First-principles data

H₇MnNb (C2/c)
functional: r2SCAN meta-GGA
volume of the unit cell: 353.9 Å³
number of formula units Z: 4